compound	symmetry	method	volume of the unit cell [Å³]	number of atoms in the cell
monoclinic B₄C₄MgNa₂	#13	r2SCAN+rVV10	206.6	22